Computed values

Q: What does hybrid DFT (HSE06) give for Mn7F16 (C2/m) (remark: with a line 93% as strong at 394 cm⁻¹)?
A: The position of the strongest IR peak (HSE06) is 558 cm⁻¹.